First-principles data

When CaThTcH6 [F-43m] is calculated with PBEsol, harmonic, at constant volume, the vibrational heat capacity at 298 K from PBEsol harmonic phonon calculations is 115.2 J/(mol K).
We ran PBEsol, harmonic, at constant volume on tetragonal KMgInSb₂ [I4̄m2, #119] (element: K) and found that its vibrational heat capacity at 298 K from PBEsol harmonic phonon calculations is 121.0 J/(mol K).
When Ba2AuBi [Fm-3m] (element: Au) is calculated with PBEsol, harmonic, at constant volume, the vibrational heat capacity at 298 K from PBEsol harmonic phonon calculations is 98.8 J/(mol K).
We ran PBEsol, harmonic, at constant volume on trigonal Na₂La₂Fe₂Cl₃ [P3̄m1, #164] and found that its vibrational heat capacity at 298 K from PBEsol harmonic phonon calculations is 216.0 J/(mol K).